Computed values

According to DFT-r2SCAN, AcAuAsH (space group P3m1) has an energy spacing of the two uppermost valence bands of 0.00 eV.